PBEsol run on In2NiPd (Fm-3m, #225) finished: volume of the conventional unit cell (Z = 4) = 257.9 Å³
PET-OMAD-S (machine-learned potential) run on CuAgGa2Se4 (P1) finished: cell volume (Z = 2) = 369.7 Å³